Calculated properties

BiNiSe (P2_13) / r2SCAN meta-GGA / constant-volume heat capacity at 50 K 28.2 J/(mol K) / constant-volume heat capacity at 100 K 54.6 J/(mol K) / constant-volume heat capacity at 200 K 68.7 J/(mol K) / constant-volume heat capacity at 298 K 72.0 J/(mol K) / constant-volume heat capacity at 600 K 74.1 J/(mol K) / constant-volume heat capacity at 1000 K 74.7 J/(mol K)
α-copper indium selenide (CuInSe2) / r2SCAN meta-GGA / constant-volume heat capacity at 50 K 39.6 J/(mol K) / constant-volume heat capacity at 100 K 71.6 J/(mol K) / constant-volume heat capacity at 200 K 90.8 J/(mol K) / constant-volume heat capacity at 298 K 95.6 J/(mol K) / constant-volume heat capacity at 600 K 98.8 J/(mol K) / constant-volume heat capacity at 1000 K 99.2 J/(mol K)